[SG4] TaSiC2 in Pmn21: volume = 12.0 Å³/atom